DFT results

Calculations on HfZrS2Se2 [Cm] (+2% uniaxial strain along [010]) with PET-MAD-S 1.6+D3(BJ) (machine-learned potential) yield a lowest optical-branch frequency at the BZ center (negative for an imaginary mode) of 61.36 cm-1.
With CHGNet 0.3.0 (machine-learned potential), we obtain for ZrNi2P2 [I4/mmm] (+0.5% biaxial strain in the (100) plane) an E_strain of 0.331 meV/atom and an avg. in-plane stress (+ = tension) of 0.773 GPa.
Calculations on I-42d SiO2(110) on Fm-3m ScN(100) with r²SCAN+rVV10 yield a shortest interatomic distance across the interface of 1.77 angstrom.
With hybrid DFT (HSE06), we obtain for MnSeO3 [P21/c] an optical dielectric constant of 3.32, an index of refraction of 1.82, a refractive index anisotropy (Δn) of 0.058, a sub-gap reflectivity R of 0.085 and a clamped-ion polarisability of 7.54 Å³ per formula unit.
Calculations on SrSc2SnO6 [R3] (at 4 GPa) with DFT (r2SCAN) yield a lowest optical-branch frequency at the BZ center (negative for an imaginary mode) of 122.8 cm-1, a relative permittivity εr (electronic contribution, averaged over directions) of 4.087, a directionally averaged long-wavelength refractive index of 2.022 and an extraordinary minus ordinary refractive index of -0.069.
With hybrid DFT (HSE06), we obtain for orthorhombic Dy₃O₇Re [C222₁] (remark: 4f moments left out) a maximum absolute local magnetic moment on Re (atomic-sphere integration) of 0.88 Bohr magnetons.
Calculations on the (1 0 0) face of cubic Ba₂O₆ReSm [Fm3̄m] (O termination above 2 Ba and, on the other side, SmReO₄ termination above O) with DFT (r2SCAN) yield a mean E_surf of 1.06 J/m2 and an average tensile surface stress (τ11 + τ22)/2 of 1.2 N/m.
Calculations on rhombohedral Ba₂Pd₅Zn₁₂ [R3̄m] with DFT (r2SCAN) yield a ρ × λ (worst axis) of 23.2 ×10⁻¹⁶ Ω m².
Calculations on tetragonal BaCo₄Sn₆ [I4̄2m] with DFT (r2SCAN) yield a T_Curie of 98 K, a molecular-field ordering temperature of 112 K, a paramagnetic Curie temperature θp of 112 K and a magnon bandwidth W of 184 meV.
With MS2, we obtain for chalcopyrite ZnGeAs2 [I-42d] a c33 of 110 GPa, a c44 of 57.6 GPa and a c66 of 56.6 GPa.
With r²SCAN with spin–orbit coupling, we obtain for electrons in tetragonal AgBHg₂Se₄ [I4̄] (remark: The undoped crystal's own electrons and holes change the coefficient by 10 μV/K or more up to 10¹⁸ per cm³ at 600 K and up to 10¹⁹ at 900 K, and the second set's often at heavier doping and lower temperature too. Those values hang on the gap, and on giving electrons and holes the same relaxation time. r2SCAN usually makes a gap too narrow. HSE06 gives these bands a gap of 0.59 eV) a peak τ-scaled power factor σS²/τ at 300 K of 0.64 ×10¹⁰ W/(m K² s), a peak τ-scaled power factor σS²/τ at 600 K of 3.4 ×10¹⁰ W/(m K² s) and a peak τ-scaled power factor σS²/τ at 900 K of 10 ×10¹⁰ W/(m K² s).
With DFT (r2SCAN), we obtain for RbAgInCl6 [C2] a ΔEf of -1.29 eV atom⁻¹.
Calculations on trigonal AlGaN₂ [P3m1] (ordered P3m1 structure with 50% unlike-atom pairs) with DFT (r2SCAN) yield a relative energy taking the P3m1 atomic ordering with 25% unlike-species pairs as zero of 0.634 meV/atom.
With r²SCAN with spin–orbit coupling, we obtain for cubic Hf₂MnRu [Fm3̄m] an orbital magnetic moment of manganese with spins along c of -0.014 Bohr magnetons, an orbital magnetic moment of ruthenium with spins along c of 0.004 Bohr magnetons, a manganese orbital moment m_orb for S ∥ a of -0.013 Bohr magnetons and a ruthenium orbital moment m_orb for S ∥ a of 0.008 Bohr magnetons.
With r²SCAN+U, we obtain for MnV5O12 [C2] a hull distance of 40 meV/atom and a mass density of 3.38 g/cm³.
With PBE0, we obtain for a missing In atom complexed with a Sn-for-In substitution in bixbyite indium oxide (remark: the host may rearrange around Sn_In–v_In(+1)) a (1+/2−) CTL above the VBM of 2.21 eV.
With r²SCAN with HSE06 band edges, we obtain for a Nb-for-Ti substitution in KTP-type rubidium titanyl phosphate (4a (0.13, 0.5, 0.57)) a zero-phonon transition energy for hole capture by the q = 0 defect of 3.98 eV, an E_rel (h⁺ capture at q = 0) of 0.60 eV, an average phonon energy for hole capture in charge state 0 of 91 meV, a lower bound on the Huang–Rhys factor S for hole capture in charge state 0 of 6.5, a classical hole capture barrier (q = 0) of 4.78 eV and a luminescence band maximum for radiative capture of a hole by the defect with charge 0 of 3.38 eV.
With DFT (r2SCAN), we obtain for LiCuNb2O6 [R3] a computed VBM–CBM gap of 1.26 eV.
With r²SCAN+U, we obtain for trigonal CrKMo₂O₈ [P3̄m1] a magnetic moment per atom of 0.00 μB/atom.
Calculations on monoclinic O₂Sn₃ [C2] with r²SCAN+rVV10 yield a magnetic moment per atom of 0.00 μB/atom.
Calculations on rhombohedral AlAu₄SnZn₂ [R3̄m] with DFT (r2SCAN) (remark: elastically unstable) yield a stiffness coefficient c11 of 150 GPa, a stiffness coefficient c12 of 91.5 GPa, a stiffness coefficient c13 of 75.2 GPa, a stiffness coefficient c33 of 87.5 GPa, a stiffness coefficient c44 of 1.2 GPa and a stiffness coefficient c14 of -8.7 GPa.
Calculations on triclinic Ge₄P₄Ru [P1] with vdW-DF2 (remark: doubtful: it includes the strain energy of another functional's geometry) yield a ΔEf of -0.01 eV atom⁻¹.
With DFT (r2SCAN), we obtain for Nd2CoN3 [Immm] an incompressibility of 171 GPa.
Calculations on tetragonal Ir₂ScTa [P4/mmm] with DFT (r2SCAN) yield a closest Ta–Ir contact distance of 2.76 angstrom and a closest Sc–Ir contact distance of 2.82 angstrom.